First-principles data

| compound | symmetry | method | number of interstitial electrons per formula unit |
|---|---|---|---|
| SrMg9Zn3 | C2/m | r2SCAN | 0.53 |
| cubic Y12Fe6Ge | Im-3 | r2SCAN | 0.83 |